First-principles data

compound; space group; system; functional; remark; result
Ti2BaO5; Pnma, orthorhombic; native Ti interstitial; HSE06; -; "trap level Et − Ev (3+/4+) 3.32 eV; trap depth Ec − Et (3+/4+) 1.21 eV"
zinc-blende ZnSe; -; Cl-In pair (Cl_{Se}–In_{Zn}); r2SCAN; -; trap level Et − Ev (0/2+) 1.22 eV
ScBiO4; Cmmm, orthorhombic; Mg replacing Sc; r2SCAN with HSE06 band edges; further charges may be stable; "trap level Et − Ev (-/0) 0.49 eV; trap depth Ec − Et (-/0) 1.26 eV"
Zn2SeS; R3m, rhombohedral; Se vacancy defect; DD-RSH-CAM; -; "trap level Et − Ev (0/2+) 1.57 eV; trap depth Ec − Et (0/2+) 1.67 eV; trap level Et − Ev (2-/0) 3.02 eV; trap depth Ec − Et (2-/0) 0.21 eV"
AlK3P2; P-1, triclinic; S replacing P, site 2i at 0.41 0.41 0.96; HSE06; further charges may be stable; "trap level Et − Ev (0/+) 1.30 eV; trap depth Ec − Et (0/+) 0.11 eV"
αII-VO5P; -; vanadium vacancy defect; r2SCAN+rVV10 with HSE06 band edges; further charges may be stable; "trap level Et − Ev (0/+) 0.87 eV; trap depth Ec − Et (0/+) 2.23 eV; trap level Et − Ev (-/0) 1.47 eV; trap depth Ec − Et (-/0) 1.63 eV; trap level Et − Ev (5-/-) 2.69 eV; trap depth Ec − Et (5-/-) 0.42 eV"
NaRhZrO4; Imma; Nb on Zr's site; HSE06; -; "trap level Et − Ev (0/+) 1.88 eV; trap depth Ec − Et (0/+) 1.20 eV; trap level Et − Ev (-/0) 2.29 eV; trap depth Ec − Et (-/0) 0.79 eV"
chalcopyrite InAlAs2; I-42d; Mg on In's site; HSE06; -; "trap level Et − Ev (-/0) 0.04 eV; trap depth Ec − Et (-/0) 1.60 eV"
Hg2CuBS4; I-4, tetragonal; Cu-on-Hg antisite, site 2b at 0 0 0.5; DD-RSH-CAM; further charges may be stable; "trap level Et − Ev (-/0) 0.91 eV; trap depth Ec − Et (-/0) 0.59 eV"
scheelite-type WBaO4; I4_1/a, tetragonal; native O interstitial; HSE06; -; "trap level Et − Ev (-/0) 3.28 eV; trap depth Ec − Et (-/0) 3.04 eV; trap level Et − Ev (2-/-) 3.35 eV; trap depth Ec − Et (2-/-) 2.97 eV"
BiSe2; C2/m, monoclinic; As replacing Se, site 4i at 0.42 0 0.04; r2SCAN+rVV10 with HSE06 band edges; further charges may be stable; "trap level Et − Ev (-/+) 0.49 eV; trap depth Ec − Et (-/+) 0.30 eV"
Ca3SbBO3; P63/mmc; N on O's site; r2SCAN with HSE06 band edges; further charges may be stable; "trap level Et − Ev (-/0) 0.58 eV; trap depth Ec − Et (-/0) 2.31 eV"
laurionite-type PbOHI; -; C replacing O; r2SCAN with HSE06 band edges; -; "trap level Et − Ev (3+/4+) 0.20 eV; trap depth Ec − Et (3+/4+) 3.49 eV; trap level Et − Ev (2+/3+) 0.69 eV; trap depth Ec − Et (2+/3+) 2.99 eV; trap level Et − Ev (+/2+) 1.54 eV; trap depth Ec − Et (+/2+) 2.14 eV"
In4Bi3S10; P-1, triclinic; Cl replacing S, site 2i at 0.38 0.46 0.67; r2SCAN with HSE06 band edges; further charges may be stable; "trap level Et − Ev (0/+) 1.58 eV; trap depth Ec − Et (0/+) 0.00 eV"
Hf3GeO8; P-43m, cubic; H interstitial; r2SCAN with HSE06 band edges; -; "trap level Et − Ev (-/+) 4.23 eV; trap depth Ec − Et (-/+) 1.88 eV"
3R-MoSeS; R3m; Mo vacancy; r2SCAN+rVV10 with HSE06 band edges; further charges may be stable; "trap level Et − Ev (-/0) 0.35 eV; trap depth Ec − Et (-/0) 1.01 eV; trap level Et − Ev (2-/-) 0.73 eV; trap depth Ec − Et (2-/-) 0.64 eV; trap level Et − Ev (3-/2-) 1.15 eV; trap depth Ec − Et (3-/2-) 0.22 eV"